According to r2SCAN, Ca3Ni4Al4 in I-43m has a formation energy per atom of -0.42 eV atom⁻¹. According to r2SCAN, orthorhombic molybdenum technetium silicide (Mo<sub>3</sub>Tc<sub>2</sub>Si<sub>3</sub>) in Ibam, no. 72 has a formation energy per atom of -0.39 eV atom⁻¹. According to r2SCAN, Pd3PtHg4 in I4/mmm has a formation energy per atom of -0.17 eV atom⁻¹. According to r2SCAN+rVV10, tetragonal zinc beryllium oxide (ZnBeO<sub>2</sub>) in P4<sub>2</sub>/mmc, no. 131 has a formation energy per atom of -1.82 eV atom⁻¹. At the r2SCAN level, monoclinic tantalum tungsten arsenide (Ta<sub>3</sub>WAs<sub>4</sub>) in C2, no. 5 shows a formation energy per atom of -0.44 eV atom⁻¹. According to r2SCAN+U, cubic barium gadolinium uranium oxide (Ba<sub>2</sub>GdUO<sub>6</sub>) in Fm-3m, no. 225 has a formation energy per atom of -3.53 eV atom⁻¹. At the r2SCAN level, rhombohedral TlHF<sub>2</sub> in R-3m, no. 166 shows a formation energy per atom of -1.81 eV atom⁻¹. At the HSE06 level, rhombohedral La-Pd-Au-Zn compound LaPdAuZn in R3m, no. 160 shows a formation energy per atom of -0.78 eV atom⁻¹. At the r2SCAN level, monoclinic TaMgLaCaO<sub>6</sub> in P2<sub>1</sub>, no. 4 shows a formation energy per atom of -3.41 eV atom⁻¹. At the PBEsol level, Rh4NiPt5 in P3m1 shows a formation energy per atom of 0.06 eV atom⁻¹. According to HSE06, hexagonal Rh<sub>4</sub>Ga<sub>2</sub>FeMnO<sub>12</sub> in P-6m2, no. 187 has a formation energy per atom of -1.39 eV atom⁻¹. At the r2SCAN+U+rVV10 level, cubic thallium manganese chloride (Tl<sub>2</sub>MnCl<sub>6</sub>) in Fm-3m, no. 225 shows a formation energy per atom of -1.16 eV atom⁻¹.